Simulation summary

crystal  symmetry  theory  remark  result
tetragonal Tl3Bi2O4I3  P4/mmm, #123  r2SCAN+rVV10  -  net magnetic moment 0.00 μB/formula unit
rhombohedral ZnNi5  R32, #155  HSE06  doubtful: the run may have ended in a false, metastable or unconverged electronic or spin state; another spin order may be lower  magnetic moment per formula unit 3.53 μB